Task: estimate the GGA-PBEsol result for Ga4P3As (P-4m2).
Answer: a 3.884 Å, c 10.98 Å, mass per unit volume 4.481 g/cm^3 and average nearest-neighbour interatomic distance 2.370 Å

Q: What does GGA-PBE give for AgCuAs2S2 (Pmn2_1)?
A: The a is 3.886 Å, the lattice parameter b is 11.88 Å, the c is 5.692 Å, the mass per unit volume is 4.871 g/cm^3, the average nearest-neighbour interatomic distance is 2.325 Å and the minimum interatomic distance is 2.251 Å.